{"compound": "film of TaNi3 on 3C-SiC(110)", "method": "r²SCAN", "interfacial energy per unit area (γ_int) [J/m2]": 2.01}
{"compound": "film of trivanadium silicide on indium phosphide (001)", "method": "r²SCAN", "interfacial energy per unit area (γ_int) [J/m2]": 0.72}
{"compound": "TaB on InGaP2(001)", "method": "r²SCAN", "interfacial energy per unit area (γ_int) [J/m2]": 1.51}
{"compound": "film of ZrCu5 on 4H-SiC(0001)", "method": "r²SCAN", "interfacial energy per unit area (γ_int) [J/m2]": 1.43}
{"compound": "film of Ni3Sb on 6H-SiC(0001)", "method": "r²SCAN", "interfacial energy per unit area (γ_int) [J/m2]": 1.09}
{"compound": "film of tungsten digermanide on H-terminated diamond(001)", "method": "r²SCAN", "interfacial energy per unit area (γ_int) [J/m2]": 1.36}
{"compound": "film of Zr5Ge3 on indium phosphide (110)", "method": "r²SCAN", "interfacial energy per unit area (γ_int) [J/m2]": -0.18}
{"compound": "film of cadmium on gallium arsenide (001)", "method": "r²SCAN", "interfacial energy per unit area (γ_int) [J/m2]": 0.575}
{"compound": "La2Ni3 on H-terminated diamond(111)", "method": "r²SCAN", "interfacial energy per unit area (γ_int) [J/m2]": -0.19}
{"compound": "Pd2Si on AlAs(110)", "method": "r²SCAN", "interfacial energy per unit area (γ_int) [J/m2]": 1.04}
{"compound": "film of niobium diboride on AlGaN2(000-1)", "method": "r²SCAN", "interfacial energy per unit area (γ_int) [J/m2]": 0.27}
{"compound": "film of ZrRu2 on gallium phosphide (110)", "method": "r²SCAN", "interfacial energy per unit area (γ_int) [J/m2]": 0.23}
{"compound": "film of Ta5B6 on silicon(111)", "method": "r²SCAN", "interfacial energy per unit area (γ_int) [J/m2]": 1.74}
{"compound": "TiN on CdSe(10-10)", "method": "r²SCAN", "interfacial energy per unit area (γ_int) [J/m2]": 1.40}
{"compound": "NbAl3 on CdS(0001)", "method": "r²SCAN", "interfacial energy per unit area (γ_int) [J/m2]": 0.75}
{"compound": "film of zirconium monosilicide on silicon(001), with W segregated at the interface", "method": "r²SCAN", "interfacial energy per unit area (γ_int) [J/m2]": 1.45}
{"compound": "film of Lu3Si5 on InAlAs2(001)", "method": "r²SCAN", "interfacial energy per unit area (γ_int) [J/m2]": 0.0659}
{"compound": "film of pentatitanium trisilicide on cadmium telluride (001)", "method": "r²SCAN", "interfacial energy per unit area (γ_int) [J/m2]": 0.67}
{"compound": "film of palladium on zinc telluride (001)", "method": "r²SCAN", "interfacial energy per unit area (γ_int) [J/m2]": -0.09}
{"compound": "film of zirconium digermanide on cadmium selenide (0001)", "method": "r²SCAN", "interfacial energy per unit area (γ_int) [J/m2]": -0.68}
{"compound": "film of niobium dihydride on 6H-SiC(0001)", "method": "r²SCAN", "interfacial energy per unit area (γ_int) [J/m2]": 1.34}
{"compound": "film of trimolybdenum silicide on silicon(110), with Sb segregated at the interface", "method": "r²SCAN", "interfacial energy per unit area (γ_int) [J/m2]": 1.33}
{"compound": "ReB2 on GaN(000-1)", "method": "r²SCAN", "interfacial energy per unit area (γ_int) [J/m2]": 2.96}
{"compound": "film of C49-TiSi2 on aluminum arsenide (001)", "method": "r²SCAN", "interfacial energy per unit area (γ_int) [J/m2]": 0.811}